Computed values

At the r2SCAN+rVV10 shifted to the HSE06 gap level, C15H11F2NO in P-1 shows a RI (long-wavelength limit) of 1.79, an electronic contribution to the dielectric constant of 3.22, a 589 nm refractive index of 1.86, an optical anisotropy Δn in the long-wavelength limit of 0.252, an optical anisotropy Δn (589 nm) of 0.294 and a reciprocal dispersive power of 15.
According to r2SCAN+rVV10 shifted to the HSE06 gap, C11H14Cl3NO3 in P21 has a RI (long-wavelength limit) of 1.65, an electronic contribution to the dielectric constant of 2.73, a 589 nm refractive index of 1.68, an optical anisotropy Δn in the long-wavelength limit of 0.150, an optical anisotropy Δn (589 nm) of 0.164 and a reciprocal dispersive power of 38.
According to r2SCAN+U shifted to the HSE06 gap, MgCrSi<sub>2</sub>O<sub>6</sub> in C2/c has a RI (long-wavelength limit) of 1.70, an electronic contribution to the dielectric constant of 2.90, a 589 nm refractive index of 1.72, an optical anisotropy Δn in the long-wavelength limit of 0.026, an optical anisotropy Δn (589 nm) of 0.027 and a reciprocal dispersive power of 47.
According to r2SCAN+U shifted to the HSE06 gap, olivine LiCoPO<sub>4</sub> has a RI (long-wavelength limit) of 1.70, an electronic contribution to the dielectric constant of 2.89, a 589 nm refractive index of 1.72, an optical anisotropy Δn in the long-wavelength limit of 0.008, an optical anisotropy Δn (589 nm) of 0.007 and a reciprocal dispersive power of 60.
At the r2SCAN shifted to the HSE06 gap level, SrCuSeF in P4/nmm shows a RI (long-wavelength limit) of 2.30, an electronic contribution to the dielectric constant of 5.28, a 589 nm refractive index of 2.44, an optical anisotropy Δn in the long-wavelength limit of 0.134, an optical anisotropy Δn (589 nm) of 0.200 and a direct optical absorption onset E<sub>onset</sub> at 1 μm⁻¹ of 2.53 eV.
At the r2SCAN shifted to the HSE06 gap level, trigonal Cs3EuSb2O6 in P-3m1 shows a RI (long-wavelength limit) of 1.90, an electronic contribution to the dielectric constant of 3.61, a 589 nm refractive index of 2.08, an optical anisotropy Δn in the long-wavelength limit of 0.111, an optical anisotropy Δn (589 nm) of 0.224 and a direct optical absorption onset E<sub>onset</sub> at 1 μm⁻¹ of 2.46 eV.
According to r2SCAN+rVV10 shifted to the HSE06 gap, C<sub>10</sub>H<sub>14</sub>O<sub>2</sub> in P2<sub>1</sub>/c has a RI (long-wavelength limit) of 1.70, an electronic contribution to the dielectric constant of 2.89, a 589 nm refractive index of 1.74, an optical anisotropy Δn in the long-wavelength limit of 0.166, an optical anisotropy Δn (589 nm) of 0.193 and a reciprocal dispersive power of 25.
At the r2SCAN shifted to the HSE06 gap level, CeZnF<sub>6</sub> in R-3 shows a RI (long-wavelength limit) of 1.56, an electronic contribution to the dielectric constant of 2.44, a 589 nm refractive index of 1.59, an optical anisotropy Δn in the long-wavelength limit of 0.013, an optical anisotropy Δn (589 nm) of 0.015 and a reciprocal dispersive power of 31.
At the r2SCAN+rVV10 shifted to the HSE06 gap level, NaLiGa2Cl8 in I-4m2 shows a RI (long-wavelength limit) of 1.68, an electronic contribution to the dielectric constant of 2.82, a 589 nm refractive index of 1.70, an optical anisotropy Δn in the long-wavelength limit of 0.053, an optical anisotropy Δn (589 nm) of 0.057 and a reciprocal dispersive power of 43.
According to r2SCAN+rVV10 shifted to the HSE06 gap, CsSmSe4 in P4/nbm has a RI (long-wavelength limit) of 2.55, an electronic contribution to the dielectric constant of 6.49, a 589 nm refractive index of 2.82, an optical anisotropy Δn in the long-wavelength limit of 0.457, an optical anisotropy Δn (589 nm) of 0.639 and a direct optical absorption onset E<sub>onset</sub> at 1 μm⁻¹ of 2.35 eV.
At the r2SCAN shifted to the HSE06 gap with spin–orbit coupling level, WMoSe<sub>3</sub>S in P3m1 shows a RI (long-wavelength limit) of 3.52, an electronic contribution to the dielectric constant of 12.4, a 589 nm refractive index of 4.37, an optical anisotropy Δn in the long-wavelength limit of 0.745, an optical anisotropy Δn (589 nm) of 1.496 and a direct optical absorption onset E<sub>onset</sub> at 1 μm⁻¹ of 1.65 eV.
At the r2SCAN+rVV10 shifted to the HSE06 gap level, RbNaLa2Br8 in P2/m shows a RI (long-wavelength limit) of 1.77, an electronic contribution to the dielectric constant of 3.13, a 589 nm refractive index of 1.81, an optical anisotropy Δn in the long-wavelength limit of 0.084, an optical anisotropy Δn (589 nm) of 0.095 and a reciprocal dispersive power of 28.
At the r2SCAN+rVV10 shifted to the HSE06 gap level, Tl<sub>2</sub>TeF in C2/m shows a RI (long-wavelength limit) of 2.84, an electronic contribution to the dielectric constant of 8.04, a 589 nm refractive index of 3.43, an optical anisotropy Δn in the long-wavelength limit of 0.193, an optical anisotropy Δn (589 nm) of 0.609 and a direct optical absorption onset E<sub>onset</sub> at 1 μm⁻¹ of 1.86 eV.
At the r2SCAN+rVV10 shifted to the HSE06 gap level, CsPrTiSe4 in P21/m shows a RI (long-wavelength limit) of 2.42, an electronic contribution to the dielectric constant of 5.84, a 589 nm refractive index of 2.65, an optical anisotropy Δn in the long-wavelength limit of 0.126, an optical anisotropy Δn (589 nm) of 0.192 and a direct optical absorption onset E<sub>onset</sub> at 1 μm⁻¹ of 2.63 eV.
According to r2SCAN shifted to the HSE06 gap, K<sub>3</sub>CdH<sub>5</sub> in I4/mcm has a RI (long-wavelength limit) of 1.70, an electronic contribution to the dielectric constant of 2.87, a 589 nm refractive index of 1.74, an optical anisotropy Δn in the long-wavelength limit of 0.023, an optical anisotropy Δn (589 nm) of 0.026 and a reciprocal dispersive power of 22.
According to r2SCAN shifted to the HSE06 gap with spin–orbit coupling, Bi2CuTaO6 in P21/c has a RI (long-wavelength limit) of 2.47, an electronic contribution to the dielectric constant of 6.09, a 589 nm refractive index of 2.65, an optical anisotropy Δn in the long-wavelength limit of 0.104, an optical anisotropy Δn (589 nm) of 0.149 and a direct optical absorption onset E<sub>onset</sub> at 1 μm⁻¹ of 2.54 eV.
According to r2SCAN+rVV10 shifted to the HSE06 gap, C12H14N10O in P-1 has a RI (long-wavelength limit) of 1.80, an electronic contribution to the dielectric constant of 3.23, a 589 nm refractive index of 1.85, an optical anisotropy Δn in the long-wavelength limit of 0.339, an optical anisotropy Δn (589 nm) of 0.377 and a reciprocal dispersive power of 21.
At the r2SCAN+U shifted to the HSE06 gap level, CrV<sub>5</sub>O<sub>12</sub> in C2 shows a RI (long-wavelength limit) of 2.33, an electronic contribution to the dielectric constant of 5.41, a 589 nm refractive index of 2.71, an optical anisotropy Δn in the long-wavelength limit of 0.222, an optical anisotropy Δn (589 nm) of 0.489 and a direct optical absorption onset E<sub>onset</sub> at 1 μm⁻¹ of 2.23 eV.
According to r2SCAN+rVV10 shifted to the HSE06 gap, Cs<sub>2</sub>CuHgCl<sub>6</sub> in I4/mmm has a RI (long-wavelength limit) of 1.95, an electronic contribution to the dielectric constant of 3.80, a 589 nm refractive index of 2.15, an optical anisotropy Δn in the long-wavelength limit of 0.062, an optical anisotropy Δn (589 nm) of 0.212 and a direct optical absorption onset E<sub>onset</sub> at 1 μm⁻¹ of 2.33 eV.
At the r2SCAN shifted to the HSE06 gap level, Ba(O2)2 in P21/c shows a RI (long-wavelength limit) of 1.73, an electronic contribution to the dielectric constant of 2.99, a 589 nm refractive index of 1.92, an optical anisotropy Δn in the long-wavelength limit of 0.255, an optical anisotropy Δn (589 nm) of 0.329 and a direct optical absorption onset E<sub>onset</sub> at 1 μm⁻¹ of 2.35 eV.
According to r2SCAN shifted to the HSE06 gap, Na<sub>3</sub>HfF<sub>7</sub> in Cm has a RI (long-wavelength limit) of 1.41, an electronic contribution to the dielectric constant of 1.98, a 589 nm refractive index of 1.41, an optical anisotropy Δn in the long-wavelength limit of 0.005, an optical anisotropy Δn (589 nm) of 0.005 and a reciprocal dispersive power of 93.
According to r2SCAN shifted to the HSE06 gap, K<sub>4</sub>CdF<sub>6</sub> in R-3c has a RI (long-wavelength limit) of 1.43, an electronic contribution to the dielectric constant of 2.05, a 589 nm refractive index of 1.44, an optical anisotropy Δn in the long-wavelength limit of 0.006, an optical anisotropy Δn (589 nm) of 0.006 and a reciprocal dispersive power of 88.
At the r2SCAN+rVV10 shifted to the HSE06 gap level, Cs<sub>2</sub>NbI<sub>4</sub>F<sub>2</sub> in I4/mmm shows a RI (long-wavelength limit) of 1.85, an electronic contribution to the dielectric constant of 3.42, a 589 nm refractive index of 1.91, an optical anisotropy Δn in the long-wavelength limit of 0.168, an optical anisotropy Δn (589 nm) of 0.214 and a direct optical absorption onset E<sub>onset</sub> at 1 μm⁻¹ of 2.95 eV.
According to r2SCAN+rVV10 shifted to the HSE06 gap, Ba<sub>2</sub>NdInS<sub>5</sub> in Cmc2<sub>1</sub> has a RI (long-wavelength limit) of 2.33, an electronic contribution to the dielectric constant of 5.45, a 589 nm refractive index of 2.47, an optical anisotropy Δn in the long-wavelength limit of 0.045, an optical anisotropy Δn (589 nm) of 0.055 and a direct optical absorption onset E<sub>onset</sub> at 1 μm⁻¹ of 2.71 eV.
At the r2SCAN+U shifted to the HSE06 gap level, NaMg2VF8 in Cmmm shows a RI (long-wavelength limit) of 1.42, an electronic contribution to the dielectric constant of 2.03, a 589 nm refractive index of 1.43, an optical anisotropy Δn in the long-wavelength limit of 0.041, an optical anisotropy Δn (589 nm) of 0.043 and a reciprocal dispersive power of 82.
According to r2SCAN shifted to the HSE06 gap, Ba<sub>2</sub>EuPaO<sub>6</sub> in P2<sub>1</sub>/c has a RI (long-wavelength limit) of 1.92, an electronic contribution to the dielectric constant of 3.70, a 589 nm refractive index of 1.96, an optical anisotropy Δn in the long-wavelength limit of 0.017, an optical anisotropy Δn (589 nm) of 0.018 and a reciprocal dispersive power of 30.
At the r2SCAN+rVV10 shifted to the HSE06 gap level, C<sub>24</sub>H<sub>32</sub>N<sub>10</sub>NiO<sub>10</sub> in P-1 shows a RI (long-wavelength limit) of 1.76, an electronic contribution to the dielectric constant of 3.09, a 589 nm refractive index of 1.81, an optical anisotropy Δn in the long-wavelength limit of 0.429, an optical anisotropy Δn (589 nm) of 0.500 and a reciprocal dispersive power of 19.
At the r2SCAN shifted to the HSE06 gap level, Tl<sub>2</sub>BeF<sub>4</sub> in Pnma shows a RI (long-wavelength limit) of 1.79, an electronic contribution to the dielectric constant of 3.19, a 589 nm refractive index of 1.82, an optical anisotropy Δn in the long-wavelength limit of 0.007, an optical anisotropy Δn (589 nm) of 0.008 and a reciprocal dispersive power of 31.
At the r2SCAN+rVV10 shifted to the HSE06 gap level, RbCeCdTe<sub>3</sub> in Cmcm shows a RI (long-wavelength limit) of 2.36, an electronic contribution to the dielectric constant of 5.55, a 589 nm refractive index of 2.50, an optical anisotropy Δn in the long-wavelength limit of 0.098, an optical anisotropy Δn (589 nm) of 0.127 and a direct optical absorption onset E<sub>onset</sub> at 1 μm⁻¹ of 3.26 eV.
At the r2SCAN+U shifted to the HSE06 gap level, CoPdF<sub>6</sub> in R-3 shows a RI (long-wavelength limit) of 2.13, an electronic contribution to the dielectric constant of 4.54, a 589 nm refractive index of 2.66, an optical anisotropy Δn in the long-wavelength limit of 0.097, an optical anisotropy Δn (589 nm) of 0.286 and a direct optical absorption onset E<sub>onset</sub> at 1 μm⁻¹ of 2.30 eV.
According to r2SCAN shifted to the HSE06 gap, Sr<sub>3</sub>C<sub>3</sub>H<sub>2</sub> in Cmcm has a RI (long-wavelength limit) of 2.28, an electronic contribution to the dielectric constant of 5.22, a 589 nm refractive index of 2.85, an optical anisotropy Δn in the long-wavelength limit of 0.609, an optical anisotropy Δn (589 nm) of 1.446 and a direct optical absorption onset E<sub>onset</sub> at 1 μm⁻¹ of 1.98 eV.
At the r2SCAN+rVV10 shifted to the HSE06 gap level, Cs2TeI4Cl2 in I4/mmm shows a RI (long-wavelength limit) of 2.35, an electronic contribution to the dielectric constant of 5.53, a 589 nm refractive index of 2.84, an optical anisotropy Δn in the long-wavelength limit of 0.429, an optical anisotropy Δn (589 nm) of 0.931 and a direct optical absorption onset E<sub>onset</sub> at 1 μm⁻¹ of 2.40 eV.